Calculated properties

compound; space group; system; method; remark; result; measured
zinc-blende BAs; -; biaxial ε∥ = -1%, (110) plane; DFT-r2SCAN; -; "min. optical phonon freq. at Γ (imag. as negative) 704.7 cm^-1; κl,avg (300 K) 1456 W/m-K; mean κ_lat of the monoisotopic crystal at T = 300 K 1716 W/m-K"; unstrained BAs (zincblende, F-43m): thermal conductivity 1300 W/(m K) (single crystal, 298 K)
Ca2AlTiSi2O9F; P1; at 300 K; DFT-r2SCAN; -; "median mean free path (MFP) of heat-conducting phonons 8.0 nm; median speed of heat-carrying phonons 3.7 km s⁻¹; median lifetime of heat-carrying phonons 2.0 ps"; -
BiMgVO5; P21/c; electrons; r2SCAN + spin-orbit coupling; The electrons are so heavy that they may hop rather than move in bands, which the calculation assumes; "absolute Seebeck coefficient S(T = 900 K) at doping level N = 1e+18 cm⁻³ -797 uV/K; absolute Seebeck coefficient S(T = 900 K) at doping level N = 1e+19 cm⁻³ -598 uV/K; absolute Seebeck coefficient S(T = 900 K) at doping level N = 1e+20 cm⁻³ -400 uV/K; absolute Seebeck coefficient S(T = 900 K) at doping level N = 1e+21 cm⁻³ -199 uV/K"; -
P63/mmc Ru(10-11) on F-43m ZnS(110); -; -; r2SCAN+rVV10 with HSE06 band edges; this method failed a lab check: a barrier's change between two metals on one substrate; "n-type Schottky barrier height 0.87 eV; p-type Schottky barrier height 2.54 eV"; -
magnesium manganese scandium sulfide (MgMnSc4S8); R3m, #160; -; r2SCAN shifted to the HSE06 gap; -; "RI at 589 nm (polarization ⊥ c) 2.58; refractive index at 589 nm for light polarized along c 2.51"; -
Ca5ScAg6; Cmmm; -; DFT-r2SCAN; -; "average atomic basin volume of calcium from Bader analysis 15.0 Å^3; average atomic basin volume of scandium from Bader analysis 13.2 Å^3; average atomic basin volume of silver from Bader analysis 33.4 Å^3"; -
Hf0.63Ti0.27Ta0.1O2.05 glass; -; -; r2SCAN+rVV10; a learned potential made the glass; "optical dielectric constant 4.71; εs 21.1"; -
rubidium terbium scandium telluride (Rb2TbScTe4); P2/m, #10; point defect Tb_{Sc}, at the defect's most favorable μ limit; r2SCAN+rVV10 with HSE06 band edges; -; defect formation energy at the valence band maximum (q = 0) 0.01 eV; -
VPdPt2; P4/mmm; -; DFT-r2SCAN; -; "Im ε_inter at ħω = 3 eV 18; Im ε_inter at ħω = 5 eV 5.9"; -
Nb-Pd compound Nb3Pd; Cmmm, #65; -; DFT-PBEsol; -; total magnetic moment per atom 0.00 Bohr magnetons per atom; -
Na3Al(HPO4)(PO4)(OH); C2/m, #12; negative charge carriers (e⁻); r2SCAN + spin-orbit coupling; -; "absolute Seebeck coefficient S(T = 900 K) at doping level N = 1e+18 cm⁻³ -554 uV/K; absolute Seebeck coefficient S(T = 900 K) at doping level N = 1e+19 cm⁻³ -358 uV/K; absolute Seebeck coefficient S(T = 900 K) at doping level N = 1e+20 cm⁻³ -172 uV/K"; -
Lu2C3N6; C2/m, #12; keeping the Y2C3N6 lattice; DFT-r2SCAN; -; "mean nearest-neighbour distance 1.426 Å; average of the 7 shortest interatomic distances from the Lu site 2.427 Å"; -
InRhTiO5; P21/c; -; DFT-r2SCAN; -; ΔHf -2.08 eV per atom; -
YWB4; Cmmm; -; r2SCAN+rVV10; -; total magnetic moment per atom 0.00 Bohr magnetons per atom; -
Mg2Sc2Hf2O9; P-3c1; -; DFT-HSE06; -; calculated band-gap energy 6.33 eV; -
BiTiSbO6; P312, #149; -; DFT-r2SCAN; -; "root mean square atomic displacement (O, ∥ c, 298 K) 0.089 Å; rms displacement of O perpendicular to c at 298 K 0.083 Å"; -